DFT results

[PET-OMat-S (machine-learned potential)] CoCuMoRh [#119]: unit cell volume = 103.6 Å³, number of formula units Z = 2
[DFT (r2SCAN)] Sc2ZrNbO [P4/mmm]: unit cell volume = 87.30 Å³, number of formula units Z = 1, volume per atom = 17.46 Å³